crystal & space group & functional & n(Si 3p) per atom summed over filled states & EF-referenced center of mass of the occupied Si 3p partial DOS [eV] \\
\hline
Mo12Ge3Si & Pmmm & DFT (r2SCAN) & 2.8 & -4.45 \\